Computed values

At the DFT-r2SCAN level, Ta3Mn3C [P4/mmm, tetragonal] shows a conventional cell volume of 103.2 Å³ and a number of atoms in the cell of 7.
At the DFT-r2SCAN level, Ac2TeI4 [C2/m, monoclinic] shows a conventional cell volume (14 atoms) of 583.4 Å³.
At the DFT-r2SCAN level, Pd6Cu2B [Fm-3m, cubic] shows a conventional cell volume of 498.7 Å³ and a number of atoms in the cell of 36.
According to DFT-HSE06, HgMg5S3Se3 [P3m1] has a conventional cell volume (12 atoms) of 300.4 Å³ and a volume per atom of 25.03 Å³.
At the DFT-PBE level, KAu [F-43m] shows a conventional cell volume (Z = 4) of 442.7 Å³ and a volume per atom of 55.34 Å³.
At the DFT-PBEsol level, ScAlN2 [Cm, monoclinic] shows a conventional cell volume of 98.62 Å³ and a number of formula units Z of 2.
According to DFT-PBE, MnFe2 [Fmmm, orthorhombic] has a conventional cell volume of 134.4 Å³ and a number of atoms in the cell of 12.
According to DFT-r2SCAN, V4MoSb4 [I4/m, tetragonal] has a conventional cell volume of 352.3 Å³ and a number of formula units Z of 2.